Simulation summary

## GaPtLaN in P4/nmm
r2SCAN results
enthalpy of formation: -1.1 eV per atom

## TiY$_2$Rb$_2$Se$_6$ in C2/m
r2SCAN+rVV10 shifted to the HSE06 gap results
refractive index in the long-wavelength limit: 2.48
ε$_∞$: 6.15
index of refraction n for 589 nm light: 3.22
birefringence Δn at long wavelengths: 0.287
birefringence value (Δn) at λ = 589 nm: 0.964
optical absorption edge at 1 μm⁻¹ (direct transitions only): 1.97 eV

## CaSnWO6 in P-31c, at 600 K
r2SCAN results
third-order anharmonic force in classically sampled thermal configurations as a percent of the harmonic force: 21
percentage contribution of four-phonon processes to the scattering of heat-carrying phonons: 9
wave-like tunneling share of κ$_L$ in percent: 19

## In$_2$FeO$_4$ in I4$_1$/amd, at a temperature of 600 K
r2SCAN+U results
third-order anharmonic force in classically sampled thermal configurations as a percent of the harmonic force: 25
percentage contribution of four-phonon processes to the scattering of heat-carrying phonons: 17
wave-like tunneling share of κ$_L$ in percent: 12

## Ag$_2$NaCsSe$_2$ in P-3m1
PET-OMAD-S (machine-learned potential) results
B$_0$: 32 GPa

## brannerite-type manganese metavanadate
r2SCAN+U shifted to the HSE06 gap results
refractive index n for 589 nm light polarised at 6° to the c axis: 2.55
refractive index along the b axis at 589 nm: 2.55
RI at 589 nm (almost normal to the bc plane): 2.95

## Sr$_3$Ba$_3$Sb$_2$N$_2$ in P6$_3$/mmc
r2SCAN+rVV10 results
mean net atomic charge of Ba from Bader analysis: 1.21 e
mean net atomic charge of Sr from Bader analysis: 1.39 e
mean net atomic charge of Sb from Bader analysis: -2.00 e
mean net atomic charge of N from Bader analysis: -1.91 e

## ordered Ba$_{0.2}$Sr$_{0.8}$Te in I4/mmm
r2SCAN+rVV10 results
convex hull distance ΔE$_{hull}$: 13 meV per atom
atomization energy per atom: 4.29 eV per atom
density: 4.87 g/cm³
spin-orbit-corrected formation energy per atom: -2.034 eV per atom

## Ti2NbPd8 in C2/m
r2SCAN results
volume: 15 Å3/atom

## AgNi$_2$Y$_3$ in P4/mmm
r2SCAN results
mean net atomic charge of Y from Bader analysis: 1.52 e
mean net atomic charge of Ni from Bader analysis: -1.61 e
mean net atomic charge of Ag from Bader analysis: -1.32 e

## C$_2$H$_4$P$_4$ in Cc, at p = 3 GPa
HSE06+D3 results
remark: without LO-TO splitting
highest-frequency Γ mode without LO–TO splitting: 3135 cm⁻¹

## Sc$_3$As$_2$S in Immm
r2SCAN results
a-axis lattice constant: 3.811 Å
b: 5.394 Å
cell parameter along the c axis: 11.44 Å
density: 4.475 g/cm³
average nearest-neighbor distance: 2.694 Å
shortest Sc–neighbor distance in the first coordination shell: 2.692 Å

## N$_2$H$_{10}$P$_2$O$_6$ in Pccn
r2SCAN+rVV10 results
convex hull distance ΔE$_{hull}$: 23 meV per atom
atomization energy per atom: 4.05 eV per atom
density: 1.74 g/cm³

## Ag$_3$Pd$_6$Fe in P2$_1$/m
r2SCAN results
electric field gradient (EFG) V$_{zz}$ at iron nuclei: -1.26 ×10²¹ V/m²
asymmetry parameter η of the Fe EFG tensor: 0.41

## PtPdMgY in F-43m
r2SCAN results
reflectivity at 450 nm: 39 %
reflectivity at 550 nm: 67 %
reflectivity at 633 nm: 70 %
reflectivity at 650 nm: 70 %

## NbMg$_4$PN$_6$ in Cm, same cell size and shape as Mg$_4$AsPN$_6$
HSE06 results
computed E$_g$ (direct): 3.604 eV

## brannerite-type cadmium metavanadate, substitutional Ni impurity at the vanadium site
r2SCAN with HSE06 band edges results
double donor level (+2/+1) above E$_v$: 0.42 eV
double donor level (+2/+1) below E$_c$: 3.27 eV
donor level (+1/0) above E$_v$: 1.52 eV
donor ionization energy (+1/0): 2.17 eV
acceptor ionization energy (0/-1): 1.84 eV
acceptor level (0/-1) below E$_c$: 1.85 eV

## Cu$_2$Mn$_2$KAsSe$_2$ in P4mm
HSE06 results
computed direct band gap: 1.36 eV

## AlMn$_2$ in I4/mmm
PBEsol results
near-Fermi-level density of states (DOS, window half-width ≈ 0.2 eV): 0.838 states/eV per atom
average band velocity magnitude at E$_F$: 2.264 10⁵ m/s

## Sr(001) on orthorhombic perovskite-type LaScO$_3$(100)
r2SCAN+rVV10 results
remark: this method failed a lab check: a work of adhesion's change between two substrates
work of separation (WoS): 0.95 J m⁻²
W$_{ad}$ (capped at 2γ_metal): 0.84 J m⁻²
contact angle (CA): 0 degrees

## AuAsSe in P21/c
HSE06 results
computed direct band gap: 1.22 eV
computed SOC-corrected band gap: 0.98 eV
computed minimum direct band gap with spin-orbit coupling: 1.23 eV

## Be$_2$ZnS$_3$ in Fdd2, Be vacancy, Wyckoff site 8a, x = 0, y = 0, z = 0.5
HSE06 results
transition level (0/-2) above E$_v$: 1.18 eV
transition level (0/-2) below E$_c$: 2.93 eV

## ScFeSi2 in Cmce
r2SCAN results
g(E$_F$): 0.40 per eV per atom

## NaP$_{15}$ in P-1, substitutional As impurity at the P site, Wyckoff position 2i (0.11, 0.91, 0.35), at the chemical potential limit that most favours the defect
r2SCAN+rVV10 with HSE06 band edges results
ΔH$_f$ (E$_F$ = E$_{VBM}$ + E$_g$/2): 0.04 eV

## MgHf5N6 in C2/m, (010) surface, 14.2 Å film
vdW-DF2 results
near-Fermi-level density of states (DOS, window half-width ≈ 0.2 eV): 0.389 states/eV per atom

## Be$_3$Mn in P6$_3$/mmc
r2SCAN results
maximum on-site magnetic moment: 2.65 Bohr magnetons
magnetization: 0.81 T
spin polarization ratio at the Fermi energy (absolute value): 2 %
magnetic energy difference ΔE = E$_{other}$ − E$_{FM}$ (lowest-energy other order): 54 meV per magnetic atom

## Sn$_2$Ir$_3$Ge in P-62m, spin-orbit: if heavy
the Boltzmann equation for a metal (on r2SCAN's electron-phonon coupling, with PBEsol's spin-orbit correction) results
phonon-limited electrical resistivity at 300 K (r2SCAN, including any spin-orbit correction): 6.39 μΩ cm
ρ$_{ph}$(300 K) along the most conductive axis: 2.33 μΩ cm
ρ$_{max}$/ρ$_{min}$ over crystal directions: 21.45
r2SCAN electron mean free path at 300 K, including any spin-orbit correction: 21.7 nm
electron transport relaxation time τ$_{tr}$ at 300 K (Drude model, r2SCAN, incl. any SOC correction): 24.9 fs
ρ(300 K) for 8 nm × 8 nm wire (r2SCAN, SOC-corrected where applicable): 4.3 μΩ cm

## Ca$_{0.5}$Pb$_{0.5}$Zr$_{0.25}$Ti$_{0.75}$O$_3$–SrHfO$_3$ heterointerface, strained to Sr$_{0.5}$Pb$_{0.5}$Zr$_{0.5}$Ti$_{0.5}$O$_3$ (001)
a dielectric-dependent hybrid with spin–orbit coupling results
remark: this method failed a lab check: barrier for electrons
barrier height for electrons going from Ca$_{0.5}$Pb$_{0.5}$Zr$_{0.25}$Ti$_{0.75}$O$_3$ to SrHfO$_3$: 2.201 eV

## TaVO4 in I41md, at 300 K
r2SCAN+U results
frequency below which phonons contribute 50% of κ$_L$: 70 cm⁻¹
frequency below which phonons contribute 90% of κ$_L$: 214 cm⁻¹

## MgRuGe4 in I4/mcm
r2SCAN results
g(E$_F$): 0.13 per eV per atom

## Pt$_3$MgSc$_2$ in P4/mmm
r2SCAN results
first-neighbor distance r(Mg–Pt): 2.79 Å
first-neighbor distance r(Sc–Pt): 2.79 Å

## CuSrSeF in P4/nmm, -2% [110] uniaxial strain
HSE06 results
lowest optical-branch frequency at the BZ center (negative for an imaginary mode): 61.72 cm⁻¹